Crystal & Space group & Functional & Result \\
\hline
C10H14N8O2 & P-1, No. 2 & r²SCAN+rVV10 & electrons per atom (filled shells, N 2p) 3.5; band centre from the valence band top (filled shells, N 2p) -4.85 eV \\
La2Ni2Al & Immm, No. 71 & r²SCAN & electrons per atom (filled shells, Al 3p) 2.2; band centre from the Fermi level (filled shells, Al 3p) -2.14 eV \\
ZrP2Se6 & P42/m, No. 84 & r²SCAN+rVV10 & electrons per atom (filled shells, Zr 4d) 2.7; band centre from the valence band top (filled shells, Zr 4d) -2.67 eV; electrons per atom (filled shells, P 3p) 3.0; electrons per atom (filled shells, Se 4p) 4.4; band centre from the valence band top (filled shells, Se 4p) -2.61 eV \\
Sr3Y3ScTe8 & R-3m, No. 166 & r²SCAN+rVV10 & electrons per atom (filled shells, Y 4d) 2.0; electrons per atom (filled shells, Sc 3d) 1.7; band centre from the Fermi level (filled shells, Sc 3d) -3.10 eV; electrons per atom (filled shells, Te 5s) 1.7; band centre from the Fermi level (filled shells, Te 5s) -12.16 eV; electrons per atom (filled shells, Te 5p) 4.9 \\
Mg3In4Bi & C2/m, No. 12 & r²SCAN & electrons per atom (filled shells, Bi 6p) 3.8; band centre from the Fermi level (filled shells, Bi 6p) -3.16 eV \\
AgAuZn3 & Cmcm, No. 63 & r²SCAN & electrons per atom (filled shells, Ag 4d) 9.9; band centre from the Fermi level (filled shells, Ag 4d) -4.95 eV; electrons per atom (filled shells, Au 5d) 9.8; band centre from the Fermi level (filled shells, Au 5d) -5.10 eV; electrons per atom (filled shells, Zn 3d) 10; band centre from the Fermi level (filled shells, Zn 3d) -7.85 eV \\
HfMoZn4 & F-43m, No. 216 & r²SCAN & electrons per atom (filled shells, Hf 5d) 3.7; band centre from the Fermi level (filled shells, Hf 5d) -1.71 eV; electrons per atom (filled shells, Mo 4d) 5.8; band centre from the Fermi level (filled shells, Mo 4d) -1.23 eV; electrons per atom (filled shells, Zn 3d) 9.9; band centre from the Fermi level (filled shells, Zn 3d) -7.37 eV \\
C2H6N4O4PRb & Fdd2 & r²SCAN+rVV10 & electrons per atom (filled shells, Rb 4p) 6.0; band centre from the valence band top (filled shells, Rb 4p) -8.34 eV; electrons per atom (filled shells, C 2p) 1.7; band centre from the valence band top (filled shells, C 2p) -5.75 eV; electrons per atom (filled shells, P 3p) 1.3; band centre from the valence band top (filled shells, P 3p) -5.82 eV \\